r2SCAN with HSE06 band edges run on tetragonal Ba2MgGe2O7 (No. 113), lanthanum substituting for barium finished: number of unpaired spins in charge state +1 = 0.00, number of unpaired spins in charge state 0 = 1, number of unpaired spins in charge state -1 = 0.00
PBEsol with the coupling to phonons run on cubic CaIn7 (No. 225) finished: electronic heat capacity coefficient γ_el = 18.25 mJ/(mol K²)
DFT (r2SCAN) run on Ti4Nb2Bi (C2) finished: cell volume per atom = 19 Å³ per atom
optPBE-vdW run on triclinic C10H11NTe (No. 2), at a pressure of 2 GPa finished: CBM effective mass = 1.77 m_0
DFT (r2SCAN) run on tetragonal MnPdAu2 (No. 123) finished: magnitude of the Pd quadrupole coupling constant = 101 MHz, highest nuclear quadrupole resonance frequency of palladium = 30.3 MHz
r2SCAN+rVV10 run on rhombohedral CsRb3(SeH)2I2 (No. 166) finished: bulk elastic modulus = 12 GPa
r2SCAN+rVV10 run on orthorhombic Tl2BiSbSe4 (No. 74) finished: Fermi-level DOS projected onto Tl 6s orbitals (per eV per Tl atom) = 0.002, Fermi-level DOS projected onto Tl 6p orbitals (per eV per Tl atom) = 0.003, Fermi-level DOS projected onto Bi 6s orbitals (per eV per Bi atom) = 0.00, Fermi-level DOS projected onto Bi 6p orbitals (per eV per Bi atom) = 0.005, Fermi-level DOS projected onto Sb 5s orbitals (per eV per Sb atom) = 0.003, Fermi-level DOS projected onto Sb 5p orbitals (per eV per Sb atom) = 0.008
DFT (r2SCAN) run on orthorhombic Pd6In3Mg2Ga (No. 65) finished: volumetric mass density = 9.320 g/cm^3, nearest-neighbor distance averaged over all atoms = 2.714 Å, lattice parameter a = 4.500 Å, lattice parameter b = 13.54 Å, lattice parameter c = 6.442 Å, average nearest-neighbor distance at the 8-coordinate Mg site = 2.746 Å
DFT (r2SCAN) run on monoclinic YPd3Zn9 (No. 12) finished: modulus of rigidity (G) = 44.1 GPa, Young's modulus E = 117 GPa, negative ratio of transverse to axial strain = 0.33, volumetric mass density = 8.18 g/cm^3, incompressibility K = 112 GPa, A^U = 0.64
r2SCAN+U run on Mn3Fe2O8 (C2/m) finished: electron effective mass at 23° from the normal to the ab plane = 1.4 m_0, m_e* along b = 1.4 m_0, effective mass of electrons in the [10−1] direction = 1.6 m_0
DFT (r2SCAN) run on orthorhombic LaCrOS2 (No. 62) finished: O 2p orbital occupancy per atom = 4.7, oxygen 2p band centre (filled states only, valence band top at zero) = -3.71 eV, S 3p orbital occupancy per atom = 4.7, sulfur 3p band centre (filled states only, valence band top at zero) = -2.65 eV
DFT (r2SCAN) run on rhombohedral Li2BaIn2Sn2 (No. 166) finished: calculated band gap = 0.0 eV
r2SCAN+rVV10 run on tetragonal NbBi2 (No. 140) finished: N(E_F) with SOC = 0.67 per eV per atom
DFT (r2SCAN) run on LuSi/Si(111) Schottky junction, with N segregated at the interface finished: interfacial energy = 0.34 J/m2
DFT (r2SCAN) run on triclinic Ba2BiIrO6 (No. 2) finished: Ir spin moment magnitude (with SOC) = 0.72 Bohr magnetons
r2SCAN with HSE06 band edges run on ZnWO4 (P2/c), interstitial O (remark: further charges may be stable) finished: E_ZPL (hole capture, initial charge -2) = 2.94 eV, E_rel (h⁺ capture at q = -2) = 1.19 eV, average phonon energy ⟨ħω⟩ for hole trapping at a defect of charge -2 = 48 meV, lower limit of the Huang-Rhys parameter for hole capture at q = -2 = 24.9, ΔE_b (classical, nonradiative hole capture, q = -2) = 0.65 eV, emission maximum assuming radiative hole capture by a center of charge -2 = 1.76 eV
DFT (r2SCAN) run on Ru6GeSi2 (P-6) finished: intrinsic resistivity at 300 K = 106 μΩ·cm
hybrid DFT (HSE06) run on TiRuGa (P-62m) finished: density of states within about 0.2 eV of the Fermi energy = 0.190 states/eV per atom
DFT (PBEsol) run on trigonal TiMo3Ga2C2 (No. 156), tungsten substituting for molybdenum (site 2 of 3), 1 out of 12 finished: density of states within about 0.4 eV of the Fermi energy = 0.489 states/eV per atom
hybrid DFT (HSE06) run on C6H4AgN5 (P-1) finished: calculated direct band gap = 4.07 eV, calculated E_g (with SOC) = 3.98 eV
DFT (PBEsol) run on Pt3ZnGa2 (P4/mmm) finished: min. optical phonon freq. at Γ (imag. as negative) = 42.39 1/cm
DFT (r2SCAN) run on monoclinic Zr2ZnGa (No. 11) finished: Zr 4d orbital occupancy per atom = 3.1, occupied Zr 4d band center relative to the Fermi level = -1.42 eV, Zn 3d orbital occupancy per atom = 9.9, occupied Zn 3d band center relative to the Fermi level = -7.24 eV, Ga 4s orbital occupancy per atom = 1.2, occupied Ga 4s band center relative to the Fermi level = -6.58 eV
optB88-vdW run on monoclinic AgNCO (No. 11), nickel substituting for silver, 1 out of 8 finished: total spin magnetic moment of the cell = 1 Bohr magnetons, largest local magnetic moment (spin contribution) = 0.908 Bohr magnetons
r2SCAN+rVV10 run on tetragonal Mg5In4Ga4Se17 (No. 82), (101) slab finished: surface energy per unit area = 0.6 J/m2